crystal  space group  theory  remark  result
MgMn2O8  P-3m1  rVV10  -  cell volume (11 atoms) 151.3 Å³; volume per atom 13.76 Å³
Cr4GeC2As  P-6m2, no. 187  PBEsol  -  unit-cell volume 86.95 Å³; number of atoms in the cell 8
ScZrRuPt  F-43m  LDA  -  unit-cell volume 266.9 Å³; number of formula units Z 4
Cs2Tl2IrO4  C2/m  r2SCAN+rVV10  -  cell volume (18 atoms) 403.6 Å³
Cs2MgH4  I4/mmm  r2SCAN  -  unit-cell volume (Z = 2) 372.4 Å³; volume per atom 26.60 Å³
YCuS2  Pnma, no. 62  r2SCAN+rVV10  -  unit-cell volume 327.4 Å³; number of formula units Z 4; volume per atom 20.46 Å³
C10H6I6N2O2  P-1  SevenNet-0+D3(BJ) (machine-learned potential)  doubtful: it relaxed to a cell whose proportions differ from the given one's by over 8%  cell volume V (Z = 1) 452.1 Å³
TiRh2Zn  Pmmm, no. 47  optB86b-vdW  -  unit cell volume (4 atoms) 55.96 Å³
NaLi2Zr3Rh3Sn3  Imm2, no. 44  PBEsol  -  unit cell volume (Z = 2) 403.5 Å³
Ca2Cu6P5  I4/mmm, no. 139  r2SCAN  -  volume of the conventional unit cell 389.0 Å³; number of formula units Z 2
RuAl  P4_2/mmc, no. 131  HSE06  -  volume of the unit cell (Z = 4) 110.9 Å³; volume per atom 13.87 Å³
TaWS4  P-6m2, no. 187  PBE+D3(BJ)  -  unit cell volume (Z = 1) 108.5 Å³; volume per atom 18.08 Å³
NiAu2Sn4  C2/m, no. 12  r2SCAN  -  unit-cell volume 305.5 Å³; number of atoms in the cell 14
SrAl2B2S7  R32, no. 155  PW91  -  unit cell volume (hexagonal axes) 976.6 Å³; number of atoms in the cell 36; volume per atom 27.13 Å³
WRh2  Cmcm, no. 63  PBEsol  -  volume of the conventional unit cell 169.1 Å³; number of formula units Z 4; volume per atom 14.09 Å³
TaW2  Fmmm, no. 69  EAM (force field)  -  unit cell volume (Z = 4) 197.4 Å³; volume per atom 16.45 Å³
zircon-type CeVO4  -  MS2  -  unit cell volume 350.2 Å³; number of atoms in the cell 24
AgGaSnO2  P-3m1, no. 164  r2SCAN+rVV10  -  unit-cell volume 142.1 Å³; number of atoms in the cell 10
Ga4NAs3  Cm, no. 8  r2SCAN  -  unit cell volume 311.5 Å³; number of formula units Z 2; volume per atom 19.47 Å³
AlNbO4  P21212  MS1  -  unit-cell volume (Z = 2) 122.9 Å³
LaCo3Pd2  Cmmm, no. 65  HSE06  doubtful: the cells may be in different spin or electronic states, so their differences needn't come from the stated change  unit cell volume 207.6 Å³; number of atoms in the cell 12
wurtzite CdTe  P6_3mc, no. 186  WC  -  cell volume (Z = 2) 137.7 Å³
Fe4IrNiSi2  P-4m2, no. 115  PET-OMat-S (machine-learned potential)  -  unit cell volume 94.32 Å³; number of formula units Z 1
Mg2InN  R-3m, no. 166  r2SCAN  -  cell volume V (hexagonal axes, 12 atoms) 203.4 Å³